## C40 CrSi2 (P6222)
r2SCAN+SOC results
remark: The undoped crystal's own electrons and holes change the coefficient by 10 μV/K or more up to 10¹⁹ per cm³ at 600 K and up to 10²⁰ at 900 K, and the second set's often at heavier doping and lower temperature too. Those values hang on the gap, and on giving electrons and holes the same relaxation time. HSE06 gives these bands a gap of 1.37 eV
Seebeck coefficient α at 300 K without doping: -30 uV/K
Seebeck coefficient α at 600 K without doping: 39 uV/K
Seebeck coefficient α at 900 K without doping: 83 uV/K

## HoAl3 (Pm-3m)
r2SCAN+SOC results
remark: The undoped crystal's own electrons and holes change the coefficient by 10 μV/K or more up to 10²¹ per cm³ at 300 K, up to 10²¹ at 600 K and up to 10²¹ at 900 K, and the second set's often at heavier doping and lower temperature too. Those values, of which some even have their sign reversed, hang on the overlap, and on giving electrons and holes the same relaxation time. r2SCAN can close a real gap. In the DFT code and without spin-orbit coupling, HSE06 gives these bands no gap
Seebeck coefficient α at 300 K without doping: 0 uV/K
Seebeck coefficient α at 600 K without doping: 0 uV/K
Seebeck coefficient α at 900 K without doping: -1 uV/K

## Ba2HfSe4 (I4/mmm)
HSE06+SOC results
Seebeck coefficient α at 600 K without doping: -579 uV/K
Seebeck coefficient α at 900 K without doping: -425 uV/K

## ordered Ga0.5Al0.5Sb (#160)
HSE06+SOC results
undoped a-axis Seebeck coefficient at 600 K: -445 uV/K
undoped a-axis Seebeck coefficient at 900 K: -292 uV/K
Seebeck coefficient along c at zero doping and T = 600 K: -199 uV/K
Seebeck coefficient along c at zero doping and T = 900 K: -125 uV/K